Calculated properties

## LiSrCrF<sub>6</sub> (lithium strontium chromium fluoride) (P312)
r2SCAN+U results
energy of formation: -3.51 eV/atom

## SrLaPt<sub>2</sub>P<sub>2</sub> (strontium lanthanum platinum phosphide) (P-3m1)
DFT-PBEsol results
energy of formation: -1.28 eV/atom

## RaAu<sub>2</sub>S<sub>4</sub>O<sub>16</sub> (C2/m)
DFT (r2SCAN) results
energy of formation: -1.36 eV/atom

## Mg<sub>3</sub>GeSe<sub>4</sub> (I-42m)
rMS-RPBEl results
energy of formation: -0.89 eV/atom

## Mg<sub>4</sub>MnTiO<sub>8</sub> (magnesium manganese titanium oxide) (P2/m)
r2SCAN+U results
energy of formation: -2.56 eV/atom

## Mn3Fe13 (Amm2)
DFT (r2SCAN) results
energy of formation: 0.08 eV/atom

## SrIr6Si4 (P-6m2)
DFT (r2SCAN) results
energy of formation: -0.77 eV/atom

## Cu<sub>3</sub>Co<sub>9</sub>O<sub>16</sub> (copper cobalt oxide) (Cm)
r2SCAN+U results
energy of formation: -1.14 eV/atom

## LaOs<sub>2</sub>Zn<sub>2</sub>C (lanthanum osmium zinc carbide) (P4/mmm)
DFT-PBEsol results
energy of formation: -0.16 eV/atom

## Mo-Ag-Cu-Al compound Mo<sub>2</sub>Ag<sub>2</sub>CuAl<sub>3</sub> (P4mm)
PET-MAD-S 1.6 (machine-learned potential) results
energy of formation: 0.11 eV/atom

## K<sub>2</sub>TlPuCl<sub>6</sub> (potassium thallium plutonium chloride) (P2<sub>1</sub>/c)
r2SCAN+U results
energy of formation: -2.12 eV/atom

## Ge<sub>3</sub>Bi<sub>2</sub>SeTe<sub>5</sub> (R3m)
DFT (LDA) results
energy of formation: -0.11 eV/atom

## CaF<sub>2</sub> (calcium fluoride) (Pnnm)
MS-PBEl results
energy of formation: -3.81 eV/atom
experiment: CaF2 (Fm-3m): formation enthalpy = -290 kcal/mol, or -4.19 eV/atom (298 K)

## Ac<sub>2</sub>PuO<sub>6</sub> (actinium plutonium oxide) (P-3m1)
DFT (r2SCAN) results
energy of formation: -3.29 eV/atom

## Zr<sub>6</sub>CN<sub>5</sub> (P-31m)
DFT (LDA) results
energy of formation: -1.92 eV/atom

## AgPdIn2Bi2 (F222)
rev-vdW-DF2 results
energy of formation: -0.11 eV/atom